HSE06 with spin–orbit coupling run on orthorhombic Sr4RhNbO8 [Cmmm, No. 65], p-type transport finished: S (300 K, doping 1e+18 cm⁻³) = 665 μV/K, S (300 K, doping 1e+19 cm⁻³) = 467 μV/K, S (300 K, doping 1e+20 cm⁻³) = 270 μV/K, S (300 K, doping 1e+21 cm⁻³) = 97 μV/K
r²SCAN+U run on monoclinic Rb2BiCu3F12 [C2/m, No. 12] finished: magnetic moment per atom = 0.00 μB per atom